| Compound | Symmetry | Method | Spontaneous polarisation [μC/cm²] | Switching barrier upper bound [meV/atom] | Polar well depth upper bound [meV/atom] | Ideal switching field upper bound [MV/cm] | Non-polar reference's energy above the crystal [meV/atom] |
|---|---|---|---|---|---|---|---|
| Mg3MnSe4 | Pmn21 | r²SCAN+rVV10 | 51.1 | 45.8 | -16.5 | 20.0 | 38.8 |